Crystal	Symmetry	Functional	Result
Sc₂CBr	R-3m, rhombohedral	DFT-r2SCAN	cell volume V (hexagonal axes, Z = 3) 205.6 Å³
Sn₃FeRe₂	Cmmm, orthorhombic	SevenNet-0 (machine-learned potential)	cell volume V 241.5 Å³; number of atoms in the cell 12
PtGe₂	Pa-3, cubic	DFT-r2SCAN	cell volume V (12 atoms) 223.7 Å³; volume per atom 18.64 Å³
Ga₂Al₂N₃P	Cm, monoclinic	PET-MAD-S 1.6 (machine-learned potential)	cell volume V 205.8 Å³; number of atoms in the cell 16
delafossite CuLaO₂	R-3m, rhombohedral	LDA+U	cell volume V (hexagonal axes, Z = 3) 207.4 Å³
HfZr3Nb2V2N8	P1	DFT-HSE06	cell volume V 174.5 Å³; number of atoms in the cell 16
Ni	I4/mmm, tetragonal	DFT-r2SCAN	cell volume V 21.24 Å³; number of atoms in the cell 2
CdTe	Cm, monoclinic	PET-OMat-S (machine-learned potential)	cell volume V (12 atoms) 436.5 Å³; volume per atom 36.38 Å³
AlMn₂B₂ MAB phase	-	DFT-PBEsol	cell volume V (Z = 2) 88.34 Å³
Ge₄H₁₁NO₂Te	Pmn2₁, orthorhombic	r²SCAN+D3(BJ)	cell volume V 568.3 Å³; number of atoms in the cell 38
Al4Sb2AsP	P-42m	DFT-PBE	cell volume V (8 atoms) 207.7 Å³; volume per atom 25.96 Å³
FeDySi	P4/nmm, tetragonal	MACE-MPA-0 (machine-learned potential)	cell volume V (Z = 2) 104.8 Å³